Within r2SCAN+rVV10, PtSnTe4 (space group P2/m) is found to have a modulus of elasticity in shear of 19.9 GPa, a Young's modulus of 51.0 GPa, a Poisson's ratio σ of 0.28, a mass per unit volume of 8.06 g/cm3, a bulk modulus of 29.2 GPa and a universal elastic anisotropy index of 4.2. Al2Co3Ti (space group Cmmm) was studied in r2SCAN, where its modulus of elasticity in shear equals 119 GPa, its Young's modulus equals 290 GPa, its Poisson's ratio σ equals 0.22, its mass per unit volume equals 6.40 g/cm3, its bulk modulus equals 173 GPa and its universal elastic anisotropy index equals 0.15. CrO3Sc (space group Pnma) was studied in r2SCAN+U, where its modulus of elasticity in shear equals 107 GPa and its Young's modulus equals 275 GPa. Within r2SCAN, MoTa2V3 (space group R-3m) is found to have a modulus of elasticity in shear of 87.9 GPa, a Young's modulus of 233 GPa, a Poisson's ratio σ of 0.33, a mass per unit volume of 11 g/cm3, a bulk modulus of 223 GPa and a universal elastic anisotropy index of 0.02.